Calculated properties

Ag2CdSiS4 in Pmn21, Nb substituting for Ag, 1 in 8 / r2SCAN / cell spin magnetic moment 3.926 Bohr magnetons / maximum site-projected spin moment 2.011 Bohr magnetons
intermetallic Mn3Pt in Pm-3m, Re incorporated on the Mn sublattice, 1 in 24 / optB88-vdW (remark: doubtful: the cells may be in different spin or electronic states, so their differences needn't come from the stated change) / cell spin magnetic moment 15.95 Bohr magnetons
manganese rhodium nitride Mn3RhN in P-4m2, Co incorporated on the Rh sublattice, 1 in 8 / HSE06 / cell spin magnetic moment 2.069 Bohr magnetons / maximum site-projected spin moment 3.663 Bohr magnetons
sodium iron selenide Na2FeSe2 in Ibam, neutral Fe interstitial, 30-atom cell / vdW-DF2 (remark: not the ground state) / cell spin magnetic moment 26 Bohr magnetons / maximum site-projected spin moment 3.324 Bohr magnetons
bridgmanite (MgSiO3) in Pnma, As substituting for O (4-fold site), 1 in 24 / PBEsol / cell spin magnetic moment 1 Bohr magnetons / maximum site-projected spin moment 0.316 Bohr magnetons
calcium ruthenium oxide CaRuO4 in I41, neutral O interstitial, 24-atom cell / rMS-RPBEl / cell spin magnetic moment 0.000 Bohr magnetons / maximum site-projected spin moment 1.071 Bohr magnetons